Computed values

Compound, Symmetry, Theory, Volume per atom [A^3/atom]
Ca2Y4Au4ZnAgIn6, Imm2, r2SCAN meta-GGA, 23